Calculated properties

Within DFT-r2SCAN, BeHgS2 (space group I-42d, no. 122) (T = 300 K) is found to have a lattice thermal conductivity (a) of 2.2 W/(m K), a lattice thermal conductivity (b) of 2.2 W/(m K) and a lattice thermal conductivity (c) of 1.9 W/(m K). CeTcMnSi2 (space group I-4m2) was studied in DFT-r2SCAN, where its site moments (Ce) equals 0.53 μB, its site moments (Tc) equals 0.08 μB, its site moments (Mn) equals 3.11 μB and its site moments (Si) equals -0.07 μB. Within r2SCAN+rVV10, C15H12ClFN2O5 (space group P-1) is found to have a mean electron effective mass of 23.00 m_e. Na5ErMo4O16 (space group I41/a) (at 300 K) was studied in DFT-r2SCAN, where its lattice thermal conductivity within one 100 nm grain (a) equals 1.2 W/(m K), its lattice thermal conductivity within one 100 nm grain (b) equals 1.2 W/(m K) and its lattice thermal conductivity within one 100 nm grain (c) equals 1.2 W/(m K). Within DFT-r2SCAN, VCa3N3 (space group Cmcm, no. 63) is found to have an isochoric specific heat at 298 K of 0.659 J/(g K). MgGa5Al (space group P4/mmm) was studied in DFT-r2SCAN, where its permittivity at 633 nm (ε1) equals -41 and its permittivity at 633 nm (ε2) equals 37. CuBa2O2Br (space group R-3m, no. 166) was studied in r2SCAN+rVV10, where its isochoric specific heat at 298 K equals 0.298 J/(g K). Within r2SCAN+U, PuYO4 (space group P4/mmm, no. 123) is found to have a sizes of spin moments (with spin-orbit coupling, Pu) of 2.77 μB and a net spin moment (with spin-orbit coupling) of 2.86 μB per formula unit.